{"compound": "InNaSi", "space_group": "P4/nmm", "method": "PET-OMAD-S (machine-learned potential)", "S_298.15 [J/(mol K)]": 116.10}
{"compound": "Ga3As2Sb", "space_group": "P3m1", "method": "PET-OMAD-S (machine-learned potential)", "S_298.15 [J/(mol K)]": 213.48}
{"compound": "SiGe", "space_group": "P-6m2", "method": "PET-OMAD-S (machine-learned potential)", "S_298.15 [J/(mol K)]": 53.06}
{"compound": "CdPb2Se3", "space_group": "P-3m1", "method": "PBEsol", "S_298.15 [J/(mol K)]": 292.92}